Simulation summary

r²SCAN+rVV10 gives the (10-10) hexagonal BiMnO3 surface (space group P63cm, hexagonal) a surface ionization energy of 4.64 eV.